DFT results

Sc$_5$Al$_2$Sn intermetallic [I4/mcm, #140] by r²SCAN -> colour CIELAB (L*) 73, colour CIELAB (a*) 4, colour CIELAB (b*) 1, colour CIELAB (C*) 4
Cu3TaTe3Se [R3m] by r²SCAN+rVV10 -> isochoric specific heat at 298 K 0.229 J/(g K)
Ba$_5$V$_{1.25}$Co$_{3.75}$O$_{14}$ [C2/m, #12], chemically disordered alloy by HSE (remark: The cell didn't keep the structure that is given, since the atoms of one kind of site moved 0.35 Å together, so its values are those of a distorted form) -> calculated band gap 2.11 eV
ordered Hg$_{0.2}$Zn$_{0.8}$Te [I-4m2, #119], +1.2% shear, axes [100] and [001] by r²SCAN -> lowest optical phonon at the zone centre (negative if imaginary) 23.96 cm⁻¹
Ge1 S4 Sr2 [P2$_1$/m, #11] by r²SCAN+rVV10 -> mean electron mass 0.99 electron masses
Ba2SmReO6 [Fm-3m] by r²SCAN (remark: 4f levels left out) -> states at Fermi level with spin-orbit coupling 0.47 per eV per atom
ZrTa$_2$Rh$_9$ intermetallic [P-3m1, #164] by PET-OMat-S (machine-learned potential) -> lowest optical phonon at the zone centre (negative if imaginary) 94.50 cm⁻¹
Pd$_2$RuTe$_6$ (palladium ruthenium telluride) [Pnnm, #58] by r²SCAN+rVV10 -> calculated band gap with spin-orbit coupling 0.00 eV